Computed values

Task: estimate the DFT (r2SCAN) result for Sn5Pb3Si2 [Cm].
Answer: average nearest-neighbor distance at the 4-coordinate Pb site 2.888 angstrom